Simulation summary

[DFT-r2SCAN] monoclinic Fe2(NH3)2S3 (C2): net magnetic moment = 0.00 μB/formula unit
[r2SCAN+rVV10] AgHg7In32Se24 (P1): net moment per formula unit = 0.00 μB
[r2SCAN+rVV10] triclinic MoSi8As7S8 (P1) (remark: the magnetic order is undecided): magnetic moment = 3.00 μB/formula unit
[r2SCAN+U] monoclinic Zn3Ni2Mn4O12 (C2/c): net magnetic moment = 10.00 μB/formula unit
[HSEsol] rhombohedral CrAs2Se6 (R3) (remark: another spin order may be lower): total magnetic moment = 2.31 μB per formula unit
[r2SCAN-L] tetragonal BaV2SnO6 (P4/mmm) (remark: another spin order may be lower): net magnetisation per formula unit = 1.99 μ_B
[DFT-r2SCAN] orthorhombic ZnAlPS (Pmn21): net magnetisation per formula unit = 0.00 μ_B
[DFT-r2SCAN] tetragonal Sr4As2O (I4/mmm): magnetic moment per formula unit = 0.00 μB
[r2SCAN+rVV10] Cu3Sn4I (P-3m1): total spin moment = 0.00 μB/formula unit
[DFT-r2SCAN] monoclinic Li3CePa2Se6 (C2/m): net magnetisation per formula unit = 0.00 μ_B
[DFT-r2SCAN] Ca3Cu4Zn4 (Immm): total spin moment = 0.00 μB per formula unit
[DFT-r2SCAN] orthorhombic K2BaCdAs2 (Pmc21): magnetic moment = 0.00 μB per formula unit
[DFT-r2SCAN] triclinic CuGaMoO5 (P-1): total magnetic moment = 0.00 μB/formula unit
[DFT-r2SCAN] NpMnB4 (Pbam): total magnetic moment = 0.00 μB per formula unit
[r2SCAN+rVV10] tetragonal PtPd3Ni4 (I4/mmm): total magnetic moment per formula unit = 5.01 μB
[r2SCAN+rVV10] triclinic CsCuTeS7 (P-1): net moment = 0.00 μB/formula unit
[DFT-HSE06] rhombohedral SrGeF6 (strontium hexafluorogermanate) (R-3): magnetic moment = 0.00 μB/formula unit
[r2SCAN+rVV10] tetragonal AlSi2Se6 (I-42d) (remark: the magnetic order is undecided): total spin moment per formula unit = 1.0 μB
[r2SCAN+rVV10] rhombohedral Sr2PbI6 (R-3m): magnetic moment = 0.00 μB per formula unit
[r2SCAN+U] cubic UVF6 (Fm-3m): magnetic moment = 5.00 μB per formula unit
[DFT-PBE] orthorhombic HfTi2NbO8 (C222) (remark: another spin order may be lower): net magnetisation per formula unit = 0.72 μ_B
[DFT-r2SCAN] monoclinic samarium niobate (remark: other calculations of this phase find no net moment): total magnetic moment = 5.00 μB per formula unit
[DFT-r2SCAN] hexagonal PbPt2Al4O11 (P63mc): magnetic moment per formula unit = 0.00 μB
[PBE0] orthorhombic InAlF4 (Ima2): total magnetic moment = 0.00 μB/formula unit